DFT results

formula; symmetry; system; method; Sb isomer shift relative to InSb [mm/s]; e²qQ for Sb [mm/s]; EFG tensor eigenvalue Vzz for Sb [×10²¹ V/m²]; electric field gradient asymmetry η at the antimony nucleus
HfTiSbAs; P63mc; 121Sb Mössbauer spectrum; r2SCAN; 1.39; 1.84; -4.19; 0.00